crystal  symmetry  method  remark  calculated exciton binding energy included in the optical gap [eV]
tetragonal LiBaSr2CuSc2O5Te2  I-4m2  the Wannier-Mott model (on r2SCAN's masses and permittivity)  by the Wannier-Mott model  0.17
orthorhombic La3SiO2N3  Fmm2  the Wannier-Mott model (on r2SCAN's masses and permittivity)  by the Wannier-Mott model  0.18